Compound	Space group	Method	Plasma frequency [eV]	Rms Fermi velocity [×10⁵ m/s]	Resistivity times mean free path [×10⁻¹⁶ Ω m²]	Lowest plasma frequency [eV]	Highest plasma frequency [eV]	Resistivity times mean free path along best axis [×10⁻¹⁶ Ω m²]
intermetallic Zr₂IrGa₂	P4/mnc, #128	r²SCAN	1.46	2.95	77.9	1.32	1.71	65.1